DFT results

r2SCAN meta-GGA run on Gd₄TiO₄Te₄ (C2/m, monoclinic) finished: unit cell volume (26 atoms) = 572.3 Å³, volume per atom = 22.01 Å³